Simulation summary

Task: estimate the a calculation of effective masses (r²SCAN on HSE06's structure, without spin-orbit coupling) result for LiAlSeS [Cc].
Answer: energy separation between the VBM and the opposite-spin valence band edge 0.00 eV

Q: What does a calculation of effective masses (r²SCAN on HSE06's structure, without spin-orbit coupling) give for BaSrBiTaO6 [R3]?
A: The energy separation between the VBM and the opposite-spin valence band edge is 0.00 eV.

Q: What does a calculation of effective masses (r²SCAN on HSE06's structure, without spin-orbit coupling) give for In2O2(CO3) [Pnma]?
A: The energy separation between the VBM and the opposite-spin valence band edge is 0.00 eV.